First-principles data

amorphous Zn60Sn23In17 oxide by r2SCAN+rVV10 (remark: a learned potential made the glass; this method failed its lab check; its conductivities tend to be low) -> Allen–Feldman thermal conductivity κAF at T = 100 K 0.472 W/(m·K), Allen–Feldman thermal conductivity κAF at T = 150 K 0.610 W/(m·K), Allen–Feldman thermal conductivity κAF at T = 200 K 0.703 W/(m·K), Allen–Feldman thermal conductivity κAF at T = 250 K 0.766 W/(m·K), Allen–Feldman thermal conductivity κAF at T = 400 K 0.860 W/(m·K), Allen–Feldman thermal conductivity κAF at T = 500 K 0.888 W/(m·K)
FeNi4Pt3 [C2/m] by r2SCAN -> magnitude of ms(Fe) with SOC 3.22 Bohr magnetons, magnitude of ms(Ni) with SOC 0.89 Bohr magnetons, total spin moment M_spin with spin–orbit coupling (SOC) 7.09 μB per formula unit
Al4AuScGe2 [R-3m, rhombohedral] by r2SCAN -> imaginary part of the dielectric constant due to interband transitions at 3 eV 16, imaginary part of the dielectric constant due to interband transitions at 5 eV 11
MgSrBaAsP [Cmc21, orthorhombic] by r2SCAN+rVV10 -> rms vibrational amplitude of Mg in the a direction at 298 K 0.093 Å, RMS atomic displacement (Mg, b axis, 298 K) 0.100 Å, r.m.s. amplitude of thermal vibration of Mg along the c-axis at T = 298 K 0.114 Å, rms vibrational amplitude of As in the a direction at 298 K 0.088 Å, RMS atomic displacement (As, b axis, 298 K) 0.097 Å, r.m.s. amplitude of thermal vibration of As along the c-axis at T = 298 K 0.092 Å
RhFeF6 [R-3, rhombohedral] by r2SCAN with spin–orbit coupling -> spin contribution to the magnetization 0.60 T
LaOBr on SiH by r2SCAN+rVV10 with HSE06 band edges (remark: this method failed a lab check: barrier for holes) -> valence-band edge of SiH above that of LaOBr 2.36 eV
Sn3PtBa [I4mm, tetragonal] by r2SCAN -> small-sphere absorption in water over the 400–700 nm range 15 μm²/μm³, small-sphere absorption in water over the 700–1350 nm range 5.5 μm²/μm³
Y2Fe2Al [Immm] by r2SCAN with spin–orbit coupling -> orbital moment per Y atom (M ∥ a) -0.001 Bohr magnetons
PbRhHfLi [F-43m, cubic] by optB88-vdW -> Poisson's ratio (Voigt–Reuss–Hill average) 0.317, longitudinal acoustic velocity (polycrystalline average) 3.923 km s⁻¹, polycrystalline shear wave velocity 2.033 km s⁻¹, θD from elastic constants 259.4 K
Zr(S1−xOx)2 (x = 0.064) [P-3m1, trigonal], random mixed crystal by HSE06 -> band gap from the valence band maximum to the conduction band edge at M 1.97 eV, conduction band edge near k = (0, 0.35, 0.33) relative to the VBM 2.00 eV
BiY2O5 [P-1, triclinic] by r2SCAN+rVV10 -> cell volume per atom 14.3 A^3/atom
TlScCl4 [P2/c] by HSE06 -> calculated Eg (direct) 4.54 eV, calculated band gap with SOC 4.33 eV, calculated SOC-corrected minimum direct gap 4.42 eV
Pt2CoCs2Se4 [Fmmm, orthorhombic] by r2SCAN+rVV10 -> magnitude of ms(Co) with SOC 1.12 Bohr magnetons
Y2VCoSi2C [Cm] by r2SCAN -> imaginary part of the dielectric constant due to interband transitions at 0.5 eV 43, imaginary part of the dielectric constant due to interband transitions at 0.75 eV 26, imaginary part of the dielectric constant due to interband transitions at 1 eV 31, imaginary part of the dielectric constant due to interband transitions at 1.25 eV 21, imaginary part of the dielectric constant due to interband transitions at 1.5 eV 24, imaginary part of the dielectric constant due to interband transitions at 2 eV 16
TcCeSi [Pnma, orthorhombic] by r2SCAN -> real part of the relative permittivity at 633 nm 2.4, dielectric loss factor ε″ at 633 nm wavelength 24
huntite-type YGa3B4O12 [R32, rhombohedral], (10-11) facet, terminated by O over O and B and, on the other side, terminated by 2 O over Ga by r2SCAN -> averaged surface energy E_surf 0.89 J m-2, height of occupied surface states above the valence-band maximum (VBM) 0.88 eV, unoccupied surface-state depth (Ec − Ess) 0.69 eV, directionally averaged mean tensile surface stress f 3.1 N/m
C10H8CdN6S2 [Cmce] by r2SCAN+rVV10 -> Vzz(Cd) -6.52 ×10²¹ V/m², EFG asymmetry parameter η at the Cd site 0.23, Vzz(S) 19.9 ×10²¹ V/m², EFG asymmetry parameter η at the S site 0.01, unsigned quadrupole coupling constant (QCC) of S 33.5 MHz, highest NQR transition frequency for S 16.7 MHz
Rh2Ta [Cmmm, orthorhombic] by r2SCAN -> modulus of rigidity 111 GPa, Young's modulus 294 GPa, ν 0.32, theoretical density 14.4 g/cc, bulk modulus B 272 GPa, universal anisotropic index 0.76
Au2La2Ge3 [Cmcm, orthorhombic] by r2SCAN -> shortest Ge–Ge distance 2.47 Å, first-neighbor distance r(Au–Ge) 2.61 Å, first-neighbor distance r(La–Au) 3.20 Å, first-neighbor distance r(La–Ge) 3.24 Å
C19H16ClNO2 [P-1, triclinic] by r2SCAN+rVV10 -> energy above the convex hull 213 meV per atom, cohesive energy per atom 5.14 eV/atom, theoretical density 1.43 g/cc
alpha-Bi2O5Se, p-type conduction by r2SCAN with spin–orbit coupling -> peak τ-scaled power factor σS²/τ at 300 K 6.6 ×10¹⁰ W/(m K² s), peak τ-scaled power factor σS²/τ at 600 K 8.6 ×10¹⁰ W/(m K² s), peak τ-scaled power factor σS²/τ at 900 K 9.1 ×10¹⁰ W/(m K² s)
monoclinic HfO2 [P21/c], Ca on Hf's site next to Ta on Hf's site by r2SCAN (remark: the host may rearrange around Ca_Hf–Ta_Hf(+1); the host may rearrange around Ca_Hf(0)) -> binding energy ((Ca_{Hf}-Ta_{Hf})[+] formed from Ca_{Hf}[0] + Ta_{Hf}[+], > 0 is attractive) 0.12 eV
Ru2NdP2 [I4/mmm, tetragonal] by r2SCAN -> imaginary part of the dielectric constant due to interband transitions at 0.5 eV 15, imaginary part of the dielectric constant due to interband transitions at 0.75 eV 23, imaginary part of the dielectric constant due to interband transitions at 1 eV 21, imaginary part of the dielectric constant due to interband transitions at 1.25 eV 11, imaginary part of the dielectric constant due to interband transitions at 1.5 eV 14, imaginary part of the dielectric constant due to interband transitions at 2 eV 11
amorphous Na2Si2O5, V on Si's site, mean over sites by HSE06 (remark: this method failed its lab check; a learned potential made the glass; HSE06 spreads holes too much in silica) -> (+/0) charge transition level above the VBM 1.58 eV, (+/0) charge transition level below the CBM 3.64 eV, (0/-) charge transition level above the VBM 3.62 eV, (0/-) charge transition level below the CBM 1.59 eV